Computed values

## Li6CuB4O10 (P-1)
r²SCAN results
nearest neighbours (B–O): 1.34 Å
nearest neighbours (Li–O): 1.89 Å
nearest neighbours (Cu–O): 1.94 Å

## Tl3Y3UTe8 (R-3m)
r2SCAN+rVV10 results
sizes of spin moments (with spin-orbit coupling, U): 2.05 μB
net spin moment (with spin-orbit coupling): 1.93 μB per formula unit

## V2HgTlBr8 (P1)
r2SCAN+U+rVV10 results
energy above hull: 181 meV/atom
density: 4.83 g/cm³
formation energy with spin-orbit coupling: -0.750 eV/atom

## RuPS (P21/c)
r²SCAN results
energy above hull: 92 meV/atom
cohesive energy: 4.90 eV/atom
density: 6.04 g/cm³
experimental value: density 6.04 g/cm³ (arsenopyrite type, 298 K, X-ray density)

## BiCaO3 (P21/c)
r2SCAN shifted to the HSE06 gap results
computed onset above band gap: 0.67 eV
onset of direct absorption at 10 per μm: 2.30 eV
direct absorption at 589 nm: 0.00 per μm
efficiency of an ideal solar cell 0.5 μm thick by direct absorption: 11.1 %

## C2H12FeN10O6 (P-1)
r2SCAN+rVV10 results
spin polarisation of current: -100 %

## PdSbAs (Pmn21)
optB88-vdW results
density of states within about 0.2 eV of the Fermi level: 0.442 states/eV per atom

## ZnCo2Mn (P4/mmm)
r²SCAN results
interband ε2 (0.5 eV): 78
interband ε2 (0.75 eV): 44
interband ε2 (1 eV): 30
interband ε2 (1.25 eV): 24
interband ε2 (1.5 eV): 22
interband ε2 (2 eV): 21